First-principles data

* Br1 Cs2 N3 (P4/mbm): r2SCAN+rVV10 one-dimensional r.m.s. amplitude of vibration of cesium atoms at 0 K 0.050 Å, one-dimensional r.m.s. amplitude of vibration of nitrogen atoms at 0 K 0.078 Å, one-dimensional r.m.s. amplitude of vibration of bromine atoms at 0 K 0.057 Å
* Nb2 O7 Y2 (I4_1md): r²SCAN calculated density 5.85 g/cm^3, energy relative to the most stable decomposition products 68 meV atom⁻¹, atomisation energy per atom 7.04 eV atom⁻¹
* Ag2 Ca1 In5 (Immm): r²SCAN density of states at the Fermi energy 0.33 per eV per atom
* Al2 Ca3 Ge2 (Immm): r²SCAN formation energy per atom -0.61 eV atom⁻¹
* Ag6 Ca1 Ge2 (P4/mmm), under biaxial strain of -2% in the (001) plane: PET-OMat-S (machine-learned potential) E_strained − E_unstrained 2.592 meV atom⁻¹, mean in-plane stress σ_∥ (positive = tensile) -1.069 GPa
* Ti4RuFe3 (I4/mmm), I4/mmm order with 50% unlike pairs: PET-OMat-S (machine-learned potential) volume per atom 13.4 Å³/atom
* LiCd4Ge5O14(OH) (P-1): r²SCAN elastic constant C24 7.2 GPa, elastic constant C25 0.7 GPa, elastic constant C26 5.3 GPa, elastic constant C34 20.5 GPa, elastic constant C35 7.8 GPa, elastic constant C36 5.1 GPa
* Ba2 Co3 N2 (Cmce): r²SCAN principal component of the electric field gradient at the barium site -17.2 ×10²¹ V/m², asymmetry parameter of the electric field gradient at Ba 0.46, magnitude of the Ba quadrupole coupling constant 98.3 MHz, highest zero-field quadrupole resonance frequency of the Ba nuclei 50.8 MHz, principal component of the electric field gradient at the nitrogen site -2.34 ×10²¹ V/m², asymmetry parameter of the electric field gradient at N 0.60
* Ge1 Hf2 Zr1 (Cmcm): r²SCAN CIELAB lightness L* 77, a* 4, CIE 1976 b* coordinate 5, C*_ab 6
* Na5 S8 V1 W1 (P-4): r²SCAN volume per atom 23.9 Å³/atom
* Rb2 Sc1 Te4 Y1 (P2/m): r2SCAN+rVV10 shifted to the HSE06 gap refractive index n for 589 nm light polarised normal to (001) 2.66, n (E ∥ a, λ = 589 nm) 3.07, n (E ∥ b, λ = 589 nm) 3.07
* ScHfZr2 (Cmmm): GGA-PBEsol lowest optical-branch frequency at the BZ center (negative for an imaginary mode) 50.92 cm⁻¹, EPC constant λ 1.137, electron mean free path at 300 K 1.933 nm
* Ba1 Ge1 S4 Si1 (P2_1/m), Pm replacing Ge (Pm_{Ge}), defect formation energy minimized over growth conditions: r2SCAN+rVV10 with HSE06 band edges formation energy at the VBM for charge state +1 -0.22 eV, formation energy at the VBM for charge state 0 2.44 eV, formation energy at the VBM for charge state -1 5.55 eV
* B1 F5 Li2 (I4_1/amd): r²SCAN r2SCAN band gap without spin-orbit coupling 8.64 eV
* GdPtBi (F-43m): r2SCAN+rVV10 Re(ε) at 633 nm 15, Im(ε) at 633 nm 19
* TlMnAuCl6 (C2): r2SCAN+U+rVV10 magnitude of m_s(Mn) with SOC 4.38 μB